Simulation summary

Task: estimate the HSE06 result for Zn$_2$NCl (No. 33).
Answer: complexity factor of the holes in HSE06 2.2, hole mass in HSE06, in the lightest direction 1.00 mₑ, hole mass in HSE06, in the heaviest direction 6.60 mₑ, least vertical distance from the holes' band to the next, near its edge, in HSE06 0.01 eV, assured complexity factor of the holes in HSE06 2.2 and assured density-of-states mass of the holes in HSE06 3.29 mₑ